Computed values

Compound & Space group & Method & EFG tensor eigenvalue V_zz for Ga [×10²¹ V/m²] & (V_xx − V_yy)/V_zz at the Ga site & Magnitude of the Ga quadrupole coupling constant [MHz] & Highest nuclear quadrupole resonance frequency of gallium [MHz] \\
\hline
Ta5Ga & Cmmm & r²SCAN & 0.99 & 0.30 & 4.10 & 2.08 \\